Calculated properties

LaAuGa6 (P4/mmm, tetragonal), at 10 GPa; HSE12s; softest optical mode frequency at q = 0 (negative if unstable): 43.31 1/cm
Y4RuSe2 (Cmcm, orthorhombic); r2SCAN+rVV10; mean Y Bader volume: 18.5 Å^3; mean Ru Bader volume: 40.6 Å^3; mean Se Bader volume: 30.9 Å^3
BaV2O6 (Pbcn, orthorhombic); HSE; theoretical band-gap energy: 3.9 eV
La5Ni2Cu5 (C2/m, monoclinic); r²SCAN; first-neighbor distance r(Ni–Cu): 2.44 Å; dNN(Cu–Cu): 2.75 Å; first-neighbor distance r(La–Cu): 2.95 Å; first-neighbor distance r(La–Ni): 2.99 Å
Ti2TeSe6 (C2/m), at 300 K; r2SCAN+rVV10; 50% thermal conductivity accumulation frequency: 29 1/cm; 90% thermal conductivity accumulation frequency: 83 1/cm
C16H16O3 (P-1); r2SCAN+rVV10; 11 component of the elastic stiffness tensor in Voigt notation: 16.2 GPa; 12 component of the elastic stiffness tensor in Voigt notation: 7.2 GPa; 13 component of the elastic stiffness tensor in Voigt notation: 6.2 GPa; 22 component of the elastic stiffness tensor in Voigt notation: 23.4 GPa; 23 component of the elastic stiffness tensor in Voigt notation: 9.3 GPa; 33 component of the elastic stiffness tensor in Voigt notation: 22.3 GPa
MgIrB4 (Pbam); r²SCAN; Vzz(Mg): 0.40 ×10²¹ V/m²; Mg quadrupolar asymmetry parameter ηQ: 0.89; magnitude of CQ(Mg): 1.94 MHz; highest-frequency Mg NQR line: 0.523 MHz
K2NiF4-type Ba2ZrO4, H_{i}, under the most favorable growth conditions for the defect; r2SCAN with HSE06 band edges; formation energy at the VBM for charge state +1: -1.71 eV; formation energy at the VBM for charge state -1: 4.82 eV
LiFeSiO4 (Pc, monoclinic); r2SCAN+U; first-neighbor distance r(Si–O): 1.63 Å; first-neighbor distance r(Fe–O): 1.88 Å; first-neighbor distance r(Li–O): 1.92 Å
non-crystalline hafnium tantalum aluminum oxide (Hf0.6Ta0.29Al0.11O2.09); r2SCAN+rVV10 (remark: a learned potential made the glass); mass density (ρ): 8.41 g/cm^3
Y4Rh2Co2BC (I4/mmm, tetragonal), uniaxial strain ∥ [001]: -1.5%; SevenNet-l3i5 (machine-learned potential); ΔE vs. the undeformed cell: 4.461 meV/atom; applied uniaxial stress (σ > 0 for tension): -5.281 GPa
CaMnSnBr6 (P-31c, trigonal); r2SCAN+U+rVV10; energy separation to the next valence band of the same spin: 0.44 eV
V4WS8 (P63/mmc, hexagonal); r²SCAN; 11 component of the elastic stiffness tensor in Voigt notation: 176 GPa; 12 component of the elastic stiffness tensor in Voigt notation: 31.5 GPa; 13 component of the elastic stiffness tensor in Voigt notation: 42.6 GPa; 33 component of the elastic stiffness tensor in Voigt notation: 181 GPa; 44 component of the elastic stiffness tensor in Voigt notation: 65.6 GPa
CaY2O4 (Fd-3m, cubic), temperature: 300 K; r²SCAN; cubic anharmonic force as a percentage of the harmonic force at classical thermal displacements: 15; percentage of the inverse lifetime of heat-carrying phonons due to four-phonon collisions: 3; percentage of lattice thermal conductivity from wave-like tunnelling: 3
LaFeNi (Imma, orthorhombic); r²SCAN (remark: metallic, and in good metals electrons carry most of the heat); B/G: 3.21; longitudinal speed of sound: 3.90 km/s; transverse wave speed cT: 1.83 km/s; average sound speed v_avg: 2.06 km/s; Debye temperature (ΘD): 236 K; minimum lattice thermal conductivity κ_min: 0.63 W/m·K
Y2TeS (R-3m, rhombohedral); HSE; theoretical band-gap energy: 0.0 eV
LiMo2O5(AsO4) (Pmmn, orthorhombic), mobile holes (h⁺); r2SCAN with spin–orbit coupling; largest ratio of power factor to scattering time at 300 K: 12 ×10¹⁰ W/(m K² s); largest ratio of power factor to scattering time at 600 K: 22 ×10¹⁰ W/(m K² s); largest ratio of power factor to scattering time at 900 K: 27 ×10¹⁰ W/(m K² s)
Sr3Ca4Sn3N2 (Cmmm, orthorhombic); r²SCAN; DOS at the Fermi level: 0.14 per eV per atom
Li3AlMo2O6(AsO4)2 (P-1, triclinic), temperature: 300 K; r²SCAN; κph ∥ a: 2.0 W/m·K; lattice contribution to the b-axis thermal conductivity: 2.2 W/m·K; lattice thermal conductivity along [001]: 1.6 W/m·K
La2InGe2 (P4/mbm); r²SCAN; net spin moment: 0.0 μ_B/atom
layered antiperovskite Li7O2Br3 (I4/mmm); r2SCAN+D4; softest optical mode frequency at q = 0 (negative if unstable): 77.61 1/cm; mean high-frequency relative permittivity: 3.289; directionally averaged long-wavelength refractive index: 1.813; linear birefringence (e-ray index minus o-ray index): 0.001
SrCa(CO3)2 (C2/c, monoclinic); r²SCAN; hull distance: 15 meV/atom; E_coh per atom: 6.05 eV atom⁻¹; calculated density: 3.29 g/cm^3
LuInSi2O7 (C2); MACE-MPA-0 (machine-learned potential); average volume per atom: 13 Å3/atom
Sr2Ta2O7 (Cmc21); r²SCAN; 11 component of the elastic stiffness tensor in Voigt notation: 361 GPa; 12 component of the elastic stiffness tensor in Voigt notation: 72.9 GPa; 13 component of the elastic stiffness tensor in Voigt notation: 111 GPa; 22 component of the elastic stiffness tensor in Voigt notation: 155 GPa; 23 component of the elastic stiffness tensor in Voigt notation: 47.8 GPa; 33 component of the elastic stiffness tensor in Voigt notation: 247 GPa